When Co1 Ni2 O8 P2 (P21, monoclinic) is calculated with a learned potential, quasi-harmonic to first order, at constant pressure, on a structure that the potential relaxed and DFT didn't, the constant-pressure heat capacity at 300 K from a machine-learning potential is 217 J/(mol K).